Simulation summary

At the r²SCAN level, orthorhombic barium calcium germanide BaCa3Ge2 [Pmc21] shows a bulk over shear modulus of 1.79, a longitudinal sound speed of 4.07 km/s, a transverse sound speed of 2.30 km/s, a mean sound speed of 2.56 km/s, a Debye temperature of 243 K and a minimum lattice thermal conductivity of 0.49 W/(m K).
At the r²SCAN on a learned potential's paths level, Ni migration by the vacancy mechanism in Ni20Zn3B6 [Fm-3m] (path: the easiest) shows a migration barrier of 1.10 eV.
According to r²SCAN+U, orthorhombic cobalt chromium oxide Co2Cr3O12 [Pbcn] has a hole mass (along b) of 9.8 m_e, a hole mass (along c) of 12 m_e and a hole mass (along a) of 22 m_e.
At the r²SCAN level, rhombohedral RhPd2Cu intermetallic [R3m] shows a colour CIELAB (L*) of 86, a colour CIELAB (a*) of 0.00, a colour CIELAB (b*) of 1 and a colour CIELAB (C*) of 1.
According to r²SCAN, cubic yttrium copper antimonide Y3Cu3Sb4 [I-43d] has a rms displacement along one axis at 298 K (Y) of 0.090 Å, a rms displacement along one axis at 298 K (Cu) of 0.088 Å and a rms displacement along one axis at 298 K (Sb) of 0.076 Å.
At the r²SCAN level, NiPt3Zn2 [P4/mmm] shows a resistivity times mean free path along worst axis of 41.6 ×10⁻¹⁶ Ω m².
According to r²SCAN, MoSb2 [C2/m] has a mean Bader basin volume (Mo) of 16.8 Å³ and a mean Bader basin volume (Sb) of 23.8 Å³.
At the r²SCAN level, monoclinic palladium ruthenium oxide PdRuO4 [P21/c] shows a mean electron mass of 2.00 electron masses.
At the r²SCAN+rVV10 level, Si0.53Al0.47O1.586N0.119 glass (remark: a learned potential made the glass) shows a density of 2.67 g/cm³.
According to r²SCAN and r²SCAN+rVV10, monoclinic GaInCu2Te2Se2 [C2] has a static permittivity of 14.
According to r²SCAN+U, Zn9Mn3(PO4)8 [P-1] has an elastic constant (C24) of -6.5 GPa, an elastic constant (C25) of 5.8 GPa, an elastic constant (C26) of 7.8 GPa, an elastic constant (C34) of -11.1 GPa, an elastic constant (C35) of 5.1 GPa and an elastic constant (C36) of 7.8 GPa.
According to r²SCAN+rVV10, rhombohedral thallium uranium plutonium selenide Tl3UPu3Se8 [R-3m] has a volume of 32 Å³ per atom.
According to r²SCAN, the full-Heusler InTiNi2 (1 1 1) surface (Ti-terminated, with Ni beneath and, on the other side, Ni-terminated, with In beneath) has a mean surface energy of 1.99 J/m² and a mean tensile surface stress averaged over directions of 1.0 N/m.
According to HSE, tetragonal V3Zn intermetallic [P4/mmm] (constrained to the V3Al lattice) has a density of states within about 0.2 eV of the Fermi level of 0.617 states/eV per atom and a mean Fermi velocity of 3.613 10⁵ m/s.
At the r²SCAN level, tetragonal copper zinc aluminum telluride CuZn2AlTe4 [I-42m] shows a lattice constant a of 6.078 Å, a lattice constant c of 12.12 Å, a density of 5.429 g/cm³, a mean distance to the nearest neighbour of 2.607 Å and a mean distance from Zn to its 4 nearest neighbours of 2.647 Å.
At the r²SCAN with HSE06 band edges level, a Cu_{i} center in O-form phosphorus pentoxide (under the most favorable growth conditions for the defect) shows a formation energy with Fermi level at valence band top (charge +3) of -3.57 eV, a formation energy with Fermi level at valence band top (charge +2) of -4.49 eV, a formation energy with Fermi level at valence band top (charge +1) of -2.36 eV, a formation energy with Fermi level at valence band top (charge 0) of 3.29 eV and a formation energy with Fermi level at valence band top (charge -1) of 7.75 eV.